- MnSn(BO3)2 [R-3], temperature: 300: Boltzmann equation in r²SCAN+U mean width of the phonons, as a share of their frequency, at 300 K by the Boltzmann equation in r2SCAN+U 1.16 %, share of the lattice thermal conductivity that is tunnelling between modes at 300 K by the Boltzmann equation in r2SCAN+U 2.08 %